Simulation summary

| crystal | symmetry | functional | remark | enthalpy of mixing ΔH$_{mix}$ from the Cm end members TaPt$_2$S$_3$Se$_3$ and TaPt$_2$S$_3$Te$_3$ [meV/atom] |
|---|---|---|---|---|
| Pt$_2$TaS$_3$Te$_2$Se | Cm | HISS | doubtful: it includes the strain energy of another functional's geometry | -15.28 |